PrNiZnAl3 (space group P-6m2) | r²SCAN (remark: 4f moments left out) | net spin moment 0.00 μB/atom
Sc3TiMnP5 (space group R-3m) | r2SCAN+rVV10 (remark: the magnetic order is undecided) | net spin moment 0.15 μB/atom
rhombohedral I6Li2NaNp (space group No. 146) | r2SCAN+rVV10 | net spin moment 0.40 μB/atom
orthorhombic Co2CrPt3 (space group No. 65) | r²SCAN | net spin moment 0.78 μB/atom
trigonal CaFe2As2 (calcium iron arsenide) (space group No. 164) | rev-vdW-DF2 (remark: not the ground state) | net spin moment 1.00 μB/atom
orthorhombic BaCu3O4 (space group No. 65), +2.25% [001] uniaxial strain | HSE (remark: doubtful) | net spin moment 0.12 μB/atom
orthorhombic Co3Ni2Rh (space group No. 38), (001) plane strained biaxially by -1.2% | GGA-PBEsol | net spin moment 1.21 μB/atom
tetragonal InSb2Se (space group No. 123) | GGA-PBEsol | net spin moment 0.00 μB/atom
CsCo2Se2 (space group I4/mmm) | PBEsol+SOC | net spin moment 0.34 μB/atom
tetragonal GeLaMn (space group No. 129), +2% [001] uniaxial strain | DFT-LDA | net spin moment 0.54 μB/atom
Nb2Fe5GeB2 (space group P4/mbm) | r²SCAN | net spin moment 0.06 μB/atom
rhombohedral AcCa2O6U (space group No. 146) | r2SCAN+U | net spin moment 0.10 μB/atom